DFT results

GGA-PBEsol predicts that BaMg2AgGa (space group I4mm) (on the lattice of BaMg2InGa) has a basal-plane ρe-ph at 300 K of 58.84 μΩ-cm, a phonon-limited resistivity along the c axis at 300 K of 51.57 μΩ-cm, an EPC constant λ of 0.846 and an electron MFP at 300 K of 3.091 nm.

r²SCAN gives PtIrNi2Si2 (space group P3m1) a basal-plane ρe-ph at 300 K of 10.45 μΩ-cm, a phonon-limited resistivity along the c axis at 300 K of 14.21 μΩ-cm, an EPC constant λ of 0.185 and an electron MFP at 300 K of 14.17 nm.